{"formula": "interface of β-Al0.25In0.25Ga1.5O3 with β-AlInxGa1−xO3 (x = 0.25) (substrate: β-Ga2O3(010))", "xc": "a dielectric-dependent hybrid + SOC", "electron barrier from the first layer into the second [eV]": 0.622, "calculated first layer's gap [eV]": 5.02, "calculated second layer's gap [eV]": 5.73}
{"formula": "In0.5Al0.5As/InP on In0.9375Ga0.0625P(110)", "xc": "HSE06 + SOC", "electron barrier from the first layer into the second [eV]": -0.226, "hole barrier from the first layer into the second [eV]": 0.172, "calculated first layer's gap [eV]": 1.46, "calculated second layer's gap [eV]": 1.40}
{"formula": "interface of AlxGa1−xN (x = 0.25) with AlxGa1−xN (x = 0.0625) (substrate: GaN(0001))", "xc": "HSE06 + SOC", "electron barrier from the first layer into the second [eV]": -0.209, "calculated first layer's gap [eV]": 3.68, "calculated second layer's gap [eV]": 3.35}
{"formula": "PbTiO3/CaSnO3 on PbSn0.75Ti0.25O3(001)", "xc": "a dielectric-dependent hybrid + SOC", "remark": "this method failed a lab check: barrier for electrons", "electron barrier from the first layer into the second [eV]": 0.431}
{"formula": "interface of AlxGa1−xN (x = 0.0625) with InxAl1−xN (x = 0.1875) (substrate: GaN(10−10))", "xc": "HSE06 + SOC", "electron barrier from the first layer into the second [eV]": 0.158, "calculated first layer's gap [eV]": 3.323, "calculated second layer's gap [eV]": 3.589}
{"formula": "PbTiO3/CaSn0.5Ge0.5O3 on LaAl0.5Ga0.5O3(001)", "xc": "a dielectric-dependent hybrid + SOC", "remark": "this method failed a lab check: barrier for electrons", "electron barrier from the first layer into the second [eV]": 0.693}
{"formula": "interface of Al0.875Ga0.125P0.5625Sb0.4375 with germanium (substrate: Cd0.625Mg0.375S(110))", "xc": "HSE06 + SOC", "remark": "this method failed a lab check: barrier for electrons", "electron barrier from the first layer into the second [eV]": -0.315}
{"formula": "interface of CdxMg1−xS (x = 0.875) with Hg0.4375Zn0.125Mg0.4375S0.75Te0.25 (substrate: InP(001))", "xc": "HSE06 + SOC", "electron barrier from the first layer into the second [eV]": -0.159, "hole barrier from the first layer into the second [eV]": -0.730, "calculated first layer's gap [eV]": 2.309, "calculated second layer's gap [eV]": 1.420}